[PET-OMat-S (machine-learned potential)] Hf3NiSb2Zr3 in P-62m, #189: unit cell volume (Z = 1) = 189.9 Å³, volume per atom = 21.10 Å³
[PET-OMat-S (machine-learned potential)] LiAsF6 in R-3: unit cell volume (hexagonal axes, 24 atoms) = 303.4 Å³
[DFT-PBEsol] GeTi3C3Sn in Amm2: conventional cell volume (Z = 2) = 253.4 Å³
[SevenNet-l3i5 (machine-learned potential)] As3In5S3 in Pmm2, #25: volume of the unit cell = 327.8 Å³, number of formula units Z = 1, volume per atom = 29.80 Å³
[DFT (r2SCAN)] Ag2BaIn4Rh in R-3m, #166: unit cell volume (hexagonal axes) = 584.4 Å³, number of atoms in the cell = 24
[DFT (r2SCAN)] PbPd in Pm-3m, #221: volume of the unit cell = 41.14 Å³, number of atoms in the cell = 2
[vdW-DF3-opt2] irarsite (AsIrS) in P2_13, #198: volume of the unit cell = 198.2 Å³, number of formula units Z = 4, volume per atom = 16.52 Å³
[PET-OMat-S (machine-learned potential)] TiZr2TaSi4 in Pmm2: volume of the unit cell (Z = 1) = 136.2 Å³
[TPSS] Br6CaPbTl2 in R3, #146: volume of the unit cell (hexagonal axes) = 1142 Å³, number of atoms in the cell = 30
[DFT-PBEsol] GaInO3 in R32, #155: unit cell volume (hexagonal axes) = 335.4 Å³, number of formula units Z = 6
[DFT (r2SCAN)] CuNbOs2Ti4 in P4/mmm, #123: unit cell volume = 120.9 Å³, number of formula units Z = 1, volume per atom = 15.11 Å³
[DFT-PBEsol] PtRu2Zr3 in P4/mmm, #123: unit cell volume = 103.7 Å³, number of formula units Z = 1
[Stillinger-Weber (force field)] HgSeTe2Zn2 in P3m1, #156: cell volume = 167.6 Å³, number of formula units Z = 1
[PET-OMAD-S (machine-learned potential)] ordered Sc0.25Al0.75N in Cm, #8: volume of the conventional unit cell = 181.4 Å³, number of atoms in the cell = 16
[r2SCAN+rVV10] K2Pb2Se2Te in Fdd2, #43: cell volume (56 atoms) = 1802 Å³
[PET-OMat-S (machine-learned potential)] Ag2ZnPbS4 in I-4: conventional cell volume = 389.2 Å³, number of formula units Z = 2